Computed values

Ba<sub>8</sub>P<sub>5</sub>Se [I-4] / r²SCAN+rVV10 / mean Bader atomic volume of barium: 28.3 Å³ / mean Bader atomic volume of phosphorus: 39.5 Å³ / mean Bader atomic volume of selenium: 39.2 Å³
Au<sub>2</sub>GaSn [Pmmn] / r²SCAN / theoretical SOC-corrected band gap: 0.00 eV
T′-La<sub>2</sub>CuO<sub>4</sub> [I4/mmm] / LDA (remark: doubtful: it includes the strain energy of another functional's geometry) / heat of formation: -2.94 eV per atom
K<sub>2</sub>Cu<sub>2</sub>HfS<sub>4</sub> [C2/m] / r²SCAN / electron effective mass m*: 0.55 m_e
Ca<sub>2</sub>PtAg [P2<sub>1</sub>/m] / r²SCAN / interband imaginary permittivity ε″ at 3 eV: 8.3 / interband imaginary permittivity ε″ at 5 eV: 3.9
SrMgCu2Si2 [P-3m1] / LDA / average DOS within approximately ±0.2 eV of the Fermi level: 0.392 states/eV per atom
Ni2CoCuIn2 [P3m1], -1.5% biaxial strain in the (0001) plane / SevenNet-l3i5 (machine-learned potential) / atomic volume: 13.8 Å³ per atom
YBiCr<sub>2</sub>O<sub>8</sub> [F222] / r²SCAN+U / incompressibility: 127 GPa
baddeleyite (ZrO<sub>2</sub>), Ni<sub>i</sub>, in the growth limit that most favours this defect / r²SCAN with HSE06 band edges (remark: further charges may be stable) / E<sub>form</sub> at the VBM (q = +4): -4.00 eV / E<sub>form</sub> at the VBM (q = +3): -4.53 eV / E<sub>form</sub> at the VBM (q = +2): -3.74 eV / E<sub>form</sub> at the VBM (q = +1): -0.94 eV / E<sub>form</sub> at the VBM (q = 0): 2.89 eV
Mn<sub>3</sub>ScN<sub>4</sub> (310) surface [Pm-3m] / r²SCAN / surface energy per unit area: 1.41 J/m^2
Pnma LaScO3(001) on Pn-3m Cu2O(110) / r²SCAN+rVV10 with HSE06 band edges / VBO (LaScO<sub>3</sub> relative to Cu<sub>2</sub>O): -2.33 eV / CBO (LaScO<sub>3</sub> relative to Cu<sub>2</sub>O): 1.55 eV
BiAlNi2Zr2 [I-42d, tetragonal] / HSE / theoretical minimum direct band gap: 0.67 eV / theoretical SOC-corrected band gap: 0.67 eV / theoretical minimum direct band gap with spin-orbit coupling: 0.67 eV
SrAu2Ge2 [I4/mmm] / r²SCAN / shear modulus G: 29.2 GPa / Young's modulus: 77.9 GPa / Poisson's coefficient ν: 0.33 / crystallographic density D<sub>x</sub>: 9.70 g/cm^3 / bulk modulus (K): 77.7 GPa / A^U: 0.86; vs expt.: density 9.89 g/cm³ (ThCr2Si2 type, X-ray density, X-ray diffraction)
BaBi<sub>3</sub>O<sub>4</sub>TeI (010) surface [Pmn2<sub>1</sub>], same orientation, cut at a different position / r²SCAN / surface energy per unit area: 0.47 J/m^2
Ca<sub>2</sub>Mg<sub>5</sub>Ag<sub>3</sub> [Cmc2<sub>1</sub>] / r²SCAN / intraband plasma frequency: 4.27 eV / r.m.s. Fermi speed: 5.86 ×10⁵ m/s / resistivity–mean free path product (ρλ): 17.0 ×10⁻¹⁶ Ω m² / minimum plasma frequency: 3.41 eV / ω<sub>p</sub>,max: 5.24 eV / ρ<sub>0λ</sub> along the best axis: 12.3 ×10⁻¹⁶ Ω m²
W5Ge3 [I4/mcm], (103) surface / r²SCAN (remark: perhaps lowered by a distortion) / surface energy per unit area: 1.21 J/m^2
SrYPd2 [P21/m], (20-1) surface / r²SCAN+rVV10 / surface energy per unit area: 0.96 J/m^2
C<sub>8</sub>H<sub>6</sub>F<sub>3</sub>NO [P-1], under 1.5 GPa pressure / evGW@r²SCAN / theoretical bandgap: 6.48 eV
Ag2CdSiS4 [I-42m], holes / HSE06 + SOC / Seebeck coefficient at 900 K and a carrier concentration of 1e+18 cm⁻³: 727 μV/K / Seebeck coefficient at 900 K and a carrier concentration of 1e+19 cm⁻³: 529 μV/K / Seebeck coefficient at 900 K and a carrier concentration of 1e+20 cm⁻³: 333 μV/K / Seebeck coefficient at 900 K and a carrier concentration of 1e+21 cm⁻³: 156 μV/K
Ca4BiSbS [I4mm] / r²SCAN + SOC (remark: The undoped crystal's own electrons and holes change the coefficient by 10 μV/K or more up to 10¹⁸ per cm³ at 900 K, and the second set's often at heavier doping and lower temperature too. Those values hang on the gap, and on giving electrons and holes the same relaxation time. r2SCAN usually makes a gap too narrow) / relaxation-time-normalized electrical conductivity of the undoped crystal at 600 K: 0.0010 ×10¹⁸ per Ω m s / relaxation-time-normalized electrical conductivity of the undoped crystal at 900 K: 0.029 ×10¹⁸ per Ω m s
K<sub>2</sub>TlAl<sub>3</sub>F<sub>12</sub> [R-3m] / r²SCAN shifted to the HSE06 gap + SOC / E<sub>onset</sub> (direct absorption, α = 1/μm): 6.46 eV / theoretical optical absorption onset relative to E<sub>g</sub>: 0.10 eV / E<sub>onset</sub> (direct absorption, α = 10/μm): 6.46 eV / α<sub>direct</sub> at λ = 589 nm: 0.00 per μm / photovoltaic efficiency limit of a 0.5 μm film from direct optical transitions: 0.0 %
MgAg<sub>2</sub>SiS<sub>4</sub> [I-42m] / r²SCAN0 / theoretical largest eigenvalue gap in the neighborhood of the Fermi level: 3.612 eV / theoretical occupied-unoccupied gap: 3.612 eV
NbV<sub>2</sub>O<sub>6</sub> [P1] / r²SCAN+U (remark: without LO-TO splitting) / highest optical phonon frequency at Γ: 810 cm⁻¹
La<sub>2</sub>YPt<sub>4</sub>Ge<sub>3</sub> [P-4m2] / r²SCAN / atomic volume: 20.9 Å³ per atom
LiCuMgCrO4 [Cm] / r²SCAN+U (remark: the magnetic order is undecided) / total magnetic moment per atom: 0.00 Bohr magnetons per atom
K<sub>2</sub>CeTe<sub>3</sub>O<sub>12</sub> [R-3m] / HSE / theoretical minimum direct band gap: 3.48 eV / theoretical SOC-corrected band gap: 3.45 eV
CsKNaI<sub>3</sub> [P2<sub>1</sub>/m] / r²SCAN+rVV10 / atomic volume: 44.5 Å³ per atom
CaBr<sub>2</sub> [R-3m] / HSE06+BSE / E<sub>b</sub>^exc of the direct-exciton ground state: 1.007 eV / spectral position of the lowest-energy bright exciton: 5.189 eV / BSE refractive index at 589 nm: 1.858
NiBO<sub>3</sub> [R-3c] / r²SCAN+U / d ln M/d ln V: 1.88 / bulk modulus (K): 152 GPa
1T-TiS<sub>2</sub>, Zn<sub>i</sub> / the study of a defect (r²SCAN+rVV10, against HSE06's band edges) / defect formation energy at mid-gap under the most favorable growth conditions: 0.05 eV / energy to form the interstitial from its elemental reservoir at a mid-gap Fermi level: -1.17 eV
FePdTeO<sub>6</sub> [P4<sub>2</sub>nm] / r²SCAN / Te–O nearest-neighbor distance: 1.94 Å / Fe–O nearest-neighbor distance: 1.98 Å / Pd–O nearest-neighbor distance: 2.06 Å
Fr2PoBr2Cl4 [I4/mmm] / r²SCAN+rVV10 / m<sub>n</sub>* parallel to the (001) plane: 0.74 m_e / electron effective mass along c: 0.43 m_e